Calculated properties

At the r2SCAN level, CdFeCr4S8 [F-43m] shows an electron density of states mass of 1.1 m_e, an effective density of conduction states at 300 K of 2.8e+19 per cm³, a distance to the next conduction band of its spin of 0.04 eV, a distance to the conduction bottom of the other spin of 0.19 eV, a hole mass of 2.5 m_e and a hole density of states mass of 4.7 m_e. At the PBEsol level, wurtzite CdS [P63mc] shows a lattice constant a of 4.133 Å, a lattice constant c of 6.724 Å, a density of 4.824 g/cm³, a mean distance to the nearest neighbour of 2.526 Å and a mean distance from S to its 4 nearest neighbours of 2.528 Å. As measured, CdS (P63mc) has a = 4.13, c = 6.69 Å (wurtzite) and a density of 4.825 g/cm³ (hexagonal (6mm), single crystal). According to HSE06, CsYMnS$_{3}$ [Cmcm] has a calculated least direct gap of 3.17 eV. At the r2SCAN + spin-orbit coupling level, holes in Na2BeB2O5 [C2/c] (remark: The holes are so heavy that they may hop rather than move in bands, which the calculation assumes) shows a highest power factor over relaxation time (300 K) of 12 ×10¹⁰ W/(m K² s), a highest power factor over relaxation time (600 K) of 15 ×10¹⁰ W/(m K² s) and a highest power factor over relaxation time (900 K) of 15 ×10¹⁰ W/(m K² s).